At the r2SCAN level, Ag3CuRh2O6 (C2/m) shows a cell volume per atom of 12.4 Å3/atom.

According to ensemble Monte Carlo (on r2SCAN's valleys corrected by HSE06), SrPbO2 (P21/m) has a peak drift velocity vp of electrons of 1.10 10⁷ cm/s, a field required for 90% of maximum electron velocity of 660 kV/cm, an electron mobility parallel to the electric field (Monte Carlo) of 34 cm² V⁻¹ s⁻¹, an average electron energy at 100 kV/cm of 0.042 eV, a mean electron velocity over the first 50 nm of travel (E = 100 kV/cm) of 0.29 10⁷ cm/s and an electron vd (100 kV/cm) of 0.30 10⁷ cm/s.

According to HSE06, InSb2Se4Cl (C2/m, #12) has a calculated Eg (direct) of 1.70 eV and a calculated band gap including spin-orbit coupling of 1.49 eV.

According to r2SCAN+rVV10, Tl2ScInS4 (P-3m1, #164) has a cell volume per atom of 23.3 Å3/atom.

According to PBEsol, B2NP (P3m1, #156) (at 16 gigapascals) (remark: without LO-TO splitting) has a top zone-centre optical mode of 1010 cm⁻¹.

According to r2SCAN, CuSnF6 (C2/c, #15) (at T = 300 K) has a cubic-to-harmonic force ratio in percent at classical thermal displacements of 20, a four-phonon share of heat-carrying phonon scattering in per cent of 10 and a percentage of κ_lat carried by phonon coherences of 15.

According to PBEsol, Co2WSi3 (P-4m2) has a calculated gap between the highest occupied and lowest unoccupied levels of 0.107 eV.

At the r2SCAN level, Sr2GeO4 (I4/mmm) shows an energy above the convex hull of 75 meV per atom, an E_coh per atom of 5.36 eV/atom and a D_calc of 5.70 g/cm3.

According to r2SCAN, YFe2SiB (I4mm) has a Néel temperature of 329 K, a magnetic transition temperature from mean-field theory (MFT) of 403 K and a magnon bandwidth W of 244 meV.

According to r2SCAN, MnRuSi2 (P4/mmm, #123) has an unscreened Drude plasma energy of 6.13 eV, a minimum unscreened plasma energy over polarizations of 5.61 eV, a lowest plasmon frequency of 1.61 eV, a width of the transparent window on the high-energy side of the plasmon of 0.00 eV, a solar absorptivity of the opaque material of 45 % and a visible light transmittance of a 10 nm film of 33 %.

According to PBE0, interstitial F next to interstitial F in InGaZnO4 (P2/m) (an ordered alloy) has a (0/−2) thermodynamic transition level above the valence band edge of 2.34 eV.

According to r2SCAN, largely disordered LaNi on amorphous HfO2 (remark: a learned potential made the glass) has a work function of the separated electrode of 2.715 eV and an unrelaxed W_sep of 3.336 J m⁻².

At the HSE06 level, the nitrogen–aluminum complex (N_B–Al_B) in hexagonal BN (remark: shallow levels aren't counted) shows a maximum stable charge of 2 e.

At the PBEsol level, InGaAlN3 (P3m1, #156) ((11-20)-plane biaxial strain: -2%) shows a cell volume per atom of 12.1 Å3/atom.

At the r2SCAN+rVV10 level, Rb2Pm2HfTe6 (C2/m, #12) shows a cell volume per atom of 39.1 Å3/atom.

According to r2SCAN, Y3AgAl8 (R3m) has a mean Bader atomic volume of yttrium of 16.9 Å³, a mean Bader atomic volume of silver of 22.8 Å³ and a mean Bader atomic volume of aluminum of 20.4 Å³.

According to r2SCAN, a neutral vacancy on the barium sublattice (V_Ba) (site 1 of 2) in BaWN3 (P1, #1) (30 atoms per supercell) has an avg. 1NN radial relaxation around the defect (+ outward, − inward) of 0.102 Å and a displacement d_max of the most displaced host atom of 0.232 Å.

According to r2SCAN, epsilon-Ag3Sn has a vibrational free energy at 50 K of 15 meV per atom, a vibrational free energy at 100 K of 7 meV per atom, a vibrational free energy at 200 K of -25 meV per atom, a vibrational free energy at 298 K of -68 meV per atom, a vibrational free energy at 600 K of -247 meV per atom and a vibrational free energy at 1000 K of -544 meV per atom.

According to r2SCAN, YSc3O6 (P21/m) has a frequency-pressure slope of the highest phonon mode of 4.6 cm-1/GPa, a Gruneisen parameter of the highest phonon mode of 1.24, a minimum mode Grüneisen parameter for frequencies at or above 50 cm-1 of 0.74 and a K of 181 GPa.

At the r2SCAN level, EuCuSF (P4/nmm, #129) shows a root-mean-square displacement of Eu along one axis at 0 K of 0.036 Å, a root-mean-square displacement of Cu along one axis at 0 K of 0.057 Å, a root-mean-square displacement of S along one axis at 0 K of 0.052 Å and a root-mean-square displacement of F along one axis at 0 K of 0.060 Å.

At the r2SCAN level, KGeH3 (P21/m) shows a magnitude of the Ge quadrupole coupling constant of 69.0 MHz and a frequency of the uppermost Ge NQR line of 11.5 MHz.

According to r2SCAN, TaRh8 (I4/mmm, #139) has a plasma frequency ωp of 5.07 eV, a √⟨v_F²⟩ of 3.80 ×10⁵ m/s, a ρλ of 8.09 ×10⁻¹⁶ Ω m², a smallest principal plasma frequency of 4.88 eV, a largest principal plasma frequency of 5.43 eV and a ρλ product along the best axis of 7.13 ×10⁻¹⁶ Ω m².

At the HSE06 level, MnRh2SO8 (P2/m) shows a magnetization M of 0.25 Bohr magnetons per atom.

According to r2SCAN+rVV10, glassy Al0.34Ta0.34Hf0.32O2 (remark: a learned potential made the glass) has a material density of 7.137 g/cm3, a Young's modulus of 126.095 GPa, an avg. CN of cations of 5.528, an average bond length of 1.977 Å and an E_form of -3.302 eV/atom.